Calculated properties

r²SCAN+SOC predicts that conduction-band electrons in MgAuO2 (space group Cmmm) (remark: The undoped crystal's own electrons and holes change the coefficient by 10 μV/K or more up to 10²¹ per cm³ at 300 K, up to 10²¹ at 600 K and up to 10²¹ at 900 K, and the second set's often at heavier doping and lower temperature too. Those values, of which some even have their sign reversed, hang on the overlap, and on giving electrons and holes the same relaxation time. r2SCAN can close a real gap. HSE06 gives these bands a gap of 0.37 eV) has a Seebeck coefficient α for a doping density of 1e+18/cm³ at 900 K of 27 μV/K, a Seebeck coefficient α for a doping density of 1e+19/cm³ at 900 K of 27 μV/K, a Seebeck coefficient α for a doping density of 1e+20/cm³ at 900 K of 22 μV/K and a Seebeck coefficient α for a doping density of 1e+21/cm³ at 900 K of -16 μV/K.

HSE06+SOC gives valence-band holes in BaAuTeF (space group P4/nmm) a Seebeck coefficient α for a doping density of 1e+18/cm³ at 900 K of 616 μV/K, a Seebeck coefficient α for a doping density of 1e+19/cm³ at 900 K of 419 μV/K, a Seebeck coefficient α for a doping density of 1e+20/cm³ at 900 K of 229 μV/K and a Seebeck coefficient α for a doping density of 1e+21/cm³ at 900 K of 89 μV/K.

r²SCAN+SOC predicts that valence-band holes in K2PdH4 (space group I4/mmm) (remark: The holes are so heavy that they may hop rather than move in bands, which the calculation assumes) has a Seebeck coefficient α for a doping density of 1e+18/cm³ at 900 K of 849 μV/K, a Seebeck coefficient α for a doping density of 1e+19/cm³ at 900 K of 650 μV/K, a Seebeck coefficient α for a doping density of 1e+20/cm³ at 900 K of 452 μV/K and a Seebeck coefficient α for a doping density of 1e+21/cm³ at 900 K of 250 μV/K.

HSE06+SOC gives valence-band holes in Na2HgPb (space group F-43m) a Seebeck coefficient α for a doping density of 1e+18/cm³ at 900 K of -65 μV/K, a Seebeck coefficient α for a doping density of 1e+19/cm³ at 900 K of -65 μV/K, a Seebeck coefficient α for a doping density of 1e+20/cm³ at 900 K of -59 μV/K and a Seebeck coefficient α for a doping density of 1e+21/cm³ at 900 K of 29 μV/K.

HSE06+SOC gives electrons in CdSO4 (space group Cmcm) a Seebeck coefficient α for a doping density of 1e+18/cm³ at 900 K of -532 μV/K, a Seebeck coefficient α for a doping density of 1e+19/cm³ at 900 K of -336 μV/K and a Seebeck coefficient α for a doping density of 1e+20/cm³ at 900 K of -154 μV/K.

r²SCAN+SOC predicts that conduction-band electrons in HfZr3O8 (space group P1) has a Seebeck coefficient α for a doping density of 1e+18/cm³ at 900 K of -845 μV/K, a Seebeck coefficient α for a doping density of 1e+19/cm³ at 900 K of -647 μV/K, a Seebeck coefficient α for a doping density of 1e+20/cm³ at 900 K of -448 μV/K and a Seebeck coefficient α for a doping density of 1e+21/cm³ at 900 K of -253 μV/K.

HSE06+SOC gives valence-band holes in wurtz-stannite AgCd2GaS4 a Seebeck coefficient α for a doping density of 1e+18/cm³ at 900 K of 724 μV/K, a Seebeck coefficient α for a doping density of 1e+19/cm³ at 900 K of 526 μV/K, a Seebeck coefficient α for a doping density of 1e+20/cm³ at 900 K of 331 μV/K and a Seebeck coefficient α for a doping density of 1e+21/cm³ at 900 K of 154 μV/K.

r²SCAN+SOC gives holes in Cu(C4H4N2)(SCN) (space group P21) a Seebeck coefficient α for a doping density of 1e+18/cm³ at 900 K of 765 μV/K, a Seebeck coefficient α for a doping density of 1e+19/cm³ at 900 K of 572 μV/K, a Seebeck coefficient α for a doping density of 1e+20/cm³ at 900 K of 373 μV/K and a Seebeck coefficient α for a doping density of 1e+21/cm³ at 900 K of 172 μV/K.

r²SCAN+SOC gives conduction-band electrons in elpasolite Rb2KGaF6 a Seebeck coefficient α for a doping density of 1e+18/cm³ at 900 K of -550 μV/K, a Seebeck coefficient α for a doping density of 1e+19/cm³ at 900 K of -353 μV/K and a Seebeck coefficient α for a doping density of 1e+20/cm³ at 900 K of -168 μV/K.

r²SCAN+SOC gives holes in TiSe5 (space group Cmcm) (remark: The undoped crystal's own electrons and holes change the coefficient by 10 μV/K or more up to 10¹⁹ per cm³ at 300 K, up to 10¹⁹ at 600 K and up to 10²⁰ at 900 K, and the second set's often at heavier doping and lower temperature too. Those values, of which some even have their sign reversed, hang on the gap, and on giving electrons and holes the same relaxation time. r2SCAN usually makes a gap too narrow) a Seebeck coefficient α for a doping density of 1e+19/cm³ at 900 K of 15 μV/K and a Seebeck coefficient α for a doping density of 1e+20/cm³ at 900 K of 86 μV/K.

r²SCAN+SOC gives conduction-band electrons in TeSO4 (space group Ima2) a Seebeck coefficient α for a doping density of 1e+18/cm³ at 900 K of -735 μV/K, a Seebeck coefficient α for a doping density of 1e+19/cm³ at 900 K of -537 μV/K, a Seebeck coefficient α for a doping density of 1e+20/cm³ at 900 K of -339 μV/K and a Seebeck coefficient α for a doping density of 1e+21/cm³ at 900 K of -147 μV/K.

r²SCAN+SOC gives conduction-band electrons in RhSb2 (space group P21/c) (remark: The undoped crystal's own electrons and holes change the coefficient by 10 μV/K or more up to 10¹⁹ per cm³ at 300 K, up to 10²⁰ at 600 K and up to 10²⁰ at 900 K, and the second set's often at heavier doping and lower temperature too. Those values hang on the gap, and on giving electrons and holes the same relaxation time. HSE06 gives these bands a gap of 0.14 eV) a Seebeck coefficient α for a doping density of 1e+18/cm³ at 900 K of -6 μV/K, a Seebeck coefficient α for a doping density of 1e+19/cm³ at 900 K of -17 μV/K, a Seebeck coefficient α for a doping density of 1e+20/cm³ at 900 K of -108 μV/K and a Seebeck coefficient α for a doping density of 1e+21/cm³ at 900 K of -148 μV/K.

r²SCAN+SOC predicts that holes in SmF3 (space group Pnma) (remark: The holes are so heavy that they may hop rather than move in bands, which the calculation assumes) has a Seebeck coefficient α for a doping density of 1e+18/cm³ at 900 K of 932 μV/K, a Seebeck coefficient α for a doping density of 1e+19/cm³ at 900 K of 734 μV/K, a Seebeck coefficient α for a doping density of 1e+20/cm³ at 900 K of 536 μV/K and a Seebeck coefficient α for a doping density of 1e+21/cm³ at 900 K of 338 μV/K.

r²SCAN+SOC predicts that conduction-band electrons in BaSr2As4 (space group Fdd2) (remark: The undoped crystal's own electrons and holes change the coefficient by 10 μV/K or more up to 10¹⁹ per cm³ at 900 K, and the second set's often at heavier doping and lower temperature too. Those values hang on the gap, and on giving electrons and holes the same relaxation time. r2SCAN usually makes a gap too narrow. HSE06 gives these bands a gap of 1.11 eV) has a Seebeck coefficient α for a doping density of 1e+18/cm³ at 900 K of -394 μV/K, a Seebeck coefficient α for a doping density of 1e+19/cm³ at 900 K of -410 μV/K, a Seebeck coefficient α for a doping density of 1e+20/cm³ at 900 K of -236 μV/K and a Seebeck coefficient α for a doping density of 1e+21/cm³ at 900 K of -98 μV/K.

HSE06+SOC gives conduction-band electrons in NbRhGe (space group F-43m) a Seebeck coefficient α for a doping density of 1e+18/cm³ at 900 K of -582 μV/K, a Seebeck coefficient α for a doping density of 1e+19/cm³ at 900 K of -386 μV/K, a Seebeck coefficient α for a doping density of 1e+20/cm³ at 900 K of -201 μV/K and a Seebeck coefficient α for a doping density of 1e+21/cm³ at 900 K of -81 μV/K.

r²SCAN+SOC predicts that conduction-band electrons in Sb4Se3S3 (space group Pmc21) (remark: The undoped crystal's own electrons and holes change the coefficient by 10 μV/K or more up to 10¹⁸ per cm³ at 900 K, and the second set's often at heavier doping and lower temperature too. Those values hang on the gap, and on giving electrons and holes the same relaxation time. r2SCAN usually makes a gap too narrow. HSE06 gives these bands a gap of 1.40 eV) has a Seebeck coefficient α for a doping density of 1e+18/cm³ at 900 K of -594 μV/K, a Seebeck coefficient α for a doping density of 1e+19/cm³ at 900 K of -426 μV/K, a Seebeck coefficient α for a doping density of 1e+20/cm³ at 900 K of -230 μV/K and a Seebeck coefficient α for a doping density of 1e+21/cm³ at 900 K of -59 μV/K.

HSE06+SOC predicts that holes in zircon-type YAsO4 (space group I41/amd) has a Seebeck coefficient α for a doping density of 1e+18/cm³ at 900 K of 872 μV/K, a Seebeck coefficient α for a doping density of 1e+19/cm³ at 900 K of 674 μV/K, a Seebeck coefficient α for a doping density of 1e+20/cm³ at 900 K of 476 μV/K and a Seebeck coefficient α for a doping density of 1e+21/cm³ at 900 K of 279 μV/K.

HSE06+SOC gives valence-band holes in YSbS3 (space group P21/m) a Seebeck coefficient α for a doping density of 1e+18/cm³ at 900 K of 633 μV/K, a Seebeck coefficient α for a doping density of 1e+19/cm³ at 900 K of 437 μV/K, a Seebeck coefficient α for a doping density of 1e+20/cm³ at 900 K of 249 μV/K and a Seebeck coefficient α for a doping density of 1e+21/cm³ at 900 K of 91 μV/K.

HSE06+SOC gives conduction-band electrons in BiGaO3 (space group P4mm) a Seebeck coefficient α for a doping density of 1e+18/cm³ at 900 K of -516 μV/K, a Seebeck coefficient α for a doping density of 1e+19/cm³ at 900 K of -320 μV/K and a Seebeck coefficient α for a doping density of 1e+20/cm³ at 900 K of -142 μV/K.

HSE06+SOC predicts that valence-band holes in LaMg3Sb3 (space group R-3) has a Seebeck coefficient α for a doping density of 1e+18/cm³ at 900 K of 479 μV/K, a Seebeck coefficient α for a doping density of 1e+19/cm³ at 900 K of 350 μV/K, a Seebeck coefficient α for a doping density of 1e+20/cm³ at 900 K of 182 μV/K and a Seebeck coefficient α for a doping density of 1e+21/cm³ at 900 K of 64 μV/K.

HSE06+SOC predicts that valence-band holes in CaSO4 (space group P6222) has a Seebeck coefficient α for a doping density of 1e+18/cm³ at 900 K of 806 μV/K, a Seebeck coefficient α for a doping density of 1e+19/cm³ at 900 K of 608 μV/K, a Seebeck coefficient α for a doping density of 1e+20/cm³ at 900 K of 410 μV/K and a Seebeck coefficient α for a doping density of 1e+21/cm³ at 900 K of 216 μV/K.

r²SCAN+SOC gives valence-band holes in Ge3Si13 (space group P1) (remark: The undoped crystal's own electrons and holes change the coefficient by 10 μV/K or more up to 10¹⁹ per cm³ at 900 K, and the second set's often at heavier doping and lower temperature too. Those values hang on the gap, and on giving electrons and holes the same relaxation time. r2SCAN usually makes a gap too narrow. HSE06 gives these bands a gap of 1.07 eV) a Seebeck coefficient α for a doping density of 1e+18/cm³ at 900 K of 180 μV/K, a Seebeck coefficient α for a doping density of 1e+19/cm³ at 900 K of 425 μV/K, a Seebeck coefficient α for a doping density of 1e+20/cm³ at 900 K of 252 μV/K and a Seebeck coefficient α for a doping density of 1e+21/cm³ at 900 K of 82 μV/K.

HSE06+SOC predicts that conduction-band electrons in BaAg2ZrS4 (space group I222) has a Seebeck coefficient α for a doping density of 1e+18/cm³ at 900 K of -681 μV/K, a Seebeck coefficient α for a doping density of 1e+19/cm³ at 900 K of -483 μV/K, a Seebeck coefficient α for a doping density of 1e+20/cm³ at 900 K of -290 μV/K and a Seebeck coefficient α for a doping density of 1e+21/cm³ at 900 K of -127 μV/K.

r²SCAN+SOC gives conduction-band electrons in Ca2NCl (space group R-3m) a Seebeck coefficient α for a doping density of 1e+18/cm³ at 900 K of -682 μV/K, a Seebeck coefficient α for a doping density of 1e+19/cm³ at 900 K of -484 μV/K, a Seebeck coefficient α for a doping density of 1e+20/cm³ at 900 K of -289 μV/K and a Seebeck coefficient α for a doping density of 1e+21/cm³ at 900 K of -117 μV/K.